| compound | symmetry | method | result |
|---|---|---|---|
| AuNb$_{6}$Ti | Amm2, no. 38 | DFT (r2SCAN) | plasma frequency 5.20 eV; rms Fermi velocity 4.93 ×10⁵ m/s; resistivity times mean free path 9.39 ×10⁻¹⁶ Ω m²; lowest plasma frequency 5.10 eV; highest plasma frequency 5.25 eV; resistivity times mean free path along best axis 8.91 ×10⁻¹⁶ Ω m² |
| Rh$_{2}$NiSe$_{4}$ | Fd$\bar{3}$m, no. 227 | DFT (r2SCAN) | net moment 0.00 μB/atom |
| AlNi$_{2}$Ho$_{2}$ | Immm, no. 71 | DFT (r2SCAN) | bulk modulus 100 GPa |
| ZrCuSiP | P4/nmm | DFT (r2SCAN) | vibrational free energy (50 K) 43 meV/atom; vibrational free energy (100 K) 41 meV/atom; vibrational free energy (200 K) 29 meV/atom; vibrational free energy (298 K) 7 meV/atom; vibrational free energy (600 K) -101 meV/atom; vibrational free energy (1000 K) -303 meV/atom |